Calculated properties

Q: What does r²SCAN+rVV10 give for a Pt(111)/TeO2(101) (paratellurite type) stack?
A: The interfacial distance is 2.11 Å.

Task: estimate the r²SCAN+rVV10 result for Ag(111) on Li2CO3(001) (zabuyelite structure).
Answer: interfacial distance 2.78 Å